Crystal & Space group & Functional & Mean energy to give off all its H2 [eV per molecule] & Mass that it can give off as H2 [%] \\
\hline
Mg3Be7H20 & Pc & r2SCANh & 0.45 & 12.91 \\